Simulation summary

## (101)-oriented ErZnAsO surface [P4/nmm, #129], Er-terminated, with ZnO beneath, from the bulk band edges
DFT-r2SCAN results
remark: 4f levels left out
surface IP: 3.22 eV

## (100)-oriented Sr2PdIrO6 surface [C2/m, #12], Sr-terminated, with O beneath, from the bulk band edges
DFT-r2SCAN results
surface IP: 2.76 eV

## (100)-oriented Zn2BeO3 surface [Imm2, #44]
r2SCAN+rVV10 results
surface IP: 6.31 eV

## YScO3 [Pnma], (121) surface, ending in O over 2 O, O and O, from the bulk band edges
DFT-r2SCAN results
surface IP: 6.73 eV

## (110)-oriented Cu2MgGeTe4 surface [I-42m, #121], Te-terminated, with 2 Cu beneath, from the bulk band edges
DFT-HSE06 results
surface IP: 5.74 eV

## (011)-oriented YMgScSe4 surface [Imma, #74], terminated by half a layer of Y, with Mg beneath, from the bulk band edges
DFT-HSE06 results
surface IP: 5.37 eV

## KNaPrNbO5 [P4/nmm], (100) surface, ending in 2 O over KNaPrNbO, from the bulk band edges
DFT-r2SCAN results
remark: 4f levels left out
surface IP: 4.35 eV

## (010)-oriented Ca5Sn2As6 surface [Pbam, #55], Ca-terminated, with As beneath, from the bulk band edges
DFT-HSE06 results
surface IP: 2.74 eV

## (110)-oriented ordered In0.875Al0.125Sb surface [F-43m, #216], In3AlSb4-terminated, with In4Sb4 beneath, from the bulk band edges
r2SCAN+rVV10 results
surface IP: 4.77 eV

## (100)-oriented orthorhombic CaTiO3 surface [Pnma, #62], terminated by 2 O, with Ca beneath, from the bulk band edges
DFT-HSE06 results
surface IP: 7.54 eV

## LaY3O6 [Ia-3], (110) surface, ending in O over YO, O and 2 La, from the bulk band edges
DFT-HSE06 results
surface IP: 5.23 eV

## BaZnO2 [P3121], (10-10) surface, ending in O over BaZn, from the bulk band edges
DFT-r2SCAN results
surface IP: 4.50 eV

## Bi2Te2S [Pnma], (100) surface
r2SCAN+rVV10 results
surface IP: 5.21 eV

## (101)-oriented α-NaAlH4 surface, Na-terminated, with H beneath, from the bulk band edges
DFT-HSE06 results
surface IP: 6.43 eV

## (110)-oriented Sc2GeO5 surface [C2/c, #15], O-terminated, with 2 O beneath, from the bulk band edges
DFT-HSE06 results
surface IP: 8.05 eV

## Zn2SnSiAs4 [I-4], (001) surface, ending in half a plane of ZnSn over 2 As, from the bulk band edges
DFT-r2SCAN results
surface IP: 4.52 eV

## (110)-oriented MgZn2BeO4 surface [I-42m, #121], MgBeO2-terminated, with O beneath, from the bulk band edges
DFT-r2SCAN results
surface IP: 5.96 eV

## (100)-oriented ordered Hg0.75Zn0.25S surface [P-43m, #215]
r2SCAN+rVV10 results
surface IP: 5.78 eV

## (100)-oriented K2Na(NH2)3 surface [P4_2/m, #84], terminated by half a layer of K, with Na beneath, from the bulk band edges
DFT-HSE06 results
surface IP: 3.89 eV

## (010)-oriented Er3GaS6 surface [Pnnm, #58]
DFT-r2SCAN results
remark: 4f levels left out
surface IP: 6.03 eV

## (100)-oriented K2FeP2O7 surface [P-42_1m, #113], O-terminated, with K beneath, from the bulk band edges
r2SCAN+U results
surface IP: 5.54 eV

## (100)-oriented CdSn4Se5 surface [I4/m, #87], 9.3 Å thick layer
DFT-PBEsol results
surface IP: 4.28 eV

## (101)-oriented BaVO3Cl surface [Pnma, #62], Cl-terminated, with Ba beneath, from the bulk band edges
DFT-r2SCAN results
surface IP: 7.11 eV

## Al4Cr2O9 [P-3c1], (10-10) surface, ending in O over Al2O2, from the bulk band edges
r2SCAN+U results
surface IP: 7.27 eV

## (111)-oriented Li3GaF6 surface [Ia-3, #206]
r2SCAN+rVV10 results
surface IP: 8.59 eV

## (001)-oriented Cs2MoO2S2 surface [C2/c, #15], 8.7 Å thick layer
DFT-PBEsol results
surface IP: 5.59 eV

## (101)-oriented ZnBeO2 surface [I-42d, #122], terminated by half a layer of O, with Zn beneath, from the bulk band edges
DFT-r2SCAN results
surface IP: 6.07 eV

## Zn2InSbTe2 [Imm2], (010) surface
r2SCAN+rVV10 results
surface IP: 4.97 eV

## Ba3Ge2B6O16 [P-1], (010) surface, ending in Ba over O, from the bulk band edges
DFT-r2SCAN results
surface IP: 5.21 eV

## Ba2Y2O5 [C2/m], (010) surface, ending in Ba2Y2O5 over Ba2Y2O5, from the bulk band edges
DFT-HSE06 results
surface IP: 4.39 eV

## Zn4O3S [I-42m], (110) surface, ending in Zn2OS over Zn, from the bulk band edges
DFT-r2SCAN results
surface IP: 6.65 eV

## (101)-oriented ordered Ge0.5Si0.5S2 surface [I-4, #82], terminated by half a layer of S, with S and Ge beneath, from the bulk band edges
DFT-r2SCAN results
surface IP: 6.79 eV